With r²SCAN, we obtain for the (110) facet of Co$_2$CrAl in Fm-3m, #225 (remark: on (110), with the saddle 0.37 eV below the gas) an E$_a$(NH$_3$(g) dissociative adsorption, r2SCAN) of 0.00 eV.
Calculations on the (211) facet of Ta$_3$Al in Pm-3n, #223 with r²SCAN (remark: on (211), with the saddle 0.72 eV below the gas) yield an E$_a$(NH$_3$(g) dissociative adsorption, r2SCAN) of 0.00 eV.